Computed values

PBEsol+U predicts that TiTaO₄ (I4₁md) has a static permittivity of 39.4.

r²SCAN predicts that MgAl2SeS3 (Cm) has a static permittivity of 7.0.